DFT results

Compound; Symmetry; Functional; Remark; Result
Cu₂SiO₃; P4₁; HSE; -; total magnetization 0.00 μB per formula unit
SeS2; C2; r2SCAN+rVV10; -; net magnetic moment 0.00 μB per formula unit
ferruccite (NaBF₄); -; r2SCAN+rVV10; -; magnetic moment per formula unit 0.00 μB
MnFeSe2; P-3m1; GGA-PBE; another spin order may be lower; magnetic moment per formula unit 4.99 μB
Lu2Tc3In; P63/mmc; r²SCAN; -; net magnetic moment 0.00 μB per formula unit
BeHgO₂; Pna2₁; r2SCAN+rVV10; -; total spin moment per formula unit 0.00 μB
Si₃C₄; Pna2₁; r²SCAN; -; total spin moment per formula unit 0.00 μB
Ta₂Cr₂La₃O₁₂; P1; GGA-PBE; -; magnetic moment 5.00 μB/formula unit
Al₁₀Ru₅Mn; I4mm; GGA-PBEsol; another spin order may be lower; net magnetisation per formula unit 1.64 μB
Al₂InMn; I4/mmm; GGA-PBEsol; other calculations of this phase find no net moment; magnetic moment 1.92 μB per formula unit
Ru₃La₂Si; R3̄m; r²SCAN; -; net magnetic moment 0.00 μB/formula unit
URb₂Te₃O₁₂; R3̄m; r²SCAN; -; total spin moment 0.00 μB/formula unit